Computed values

r²SCAN shifted to the HSE06 gap gives RbTl(CO3)2 in C2/c an onset of direct absorption at 1 per μm of 3.84 eV, a calculated onset above band gap of 0.53 eV, an onset of direct absorption at 10 per μm of 4.00 eV, a direct absorption at 589 nm of 0.00 per μm and an efficiency of an ideal solar cell 0.5 μm thick by direct absorption of 0.2 %. r²SCAN+rVV10 gives LiPbYCl6 in P-31c a calculated least direct gap of 4.51 eV and a calculated band gap with spin-orbit coupling of 3.55 eV.